Formula	Symmetry	Method	Result
CsCl-type LiAg	Pm-3m	DFT-PBEsol	unit cell volume 29.91 Å³; number of formula units Z 1
GaLiK2F6	Fm-3m, #225	DFT-r2SCAN	volume of the unit cell (40 atoms) 498.0 Å³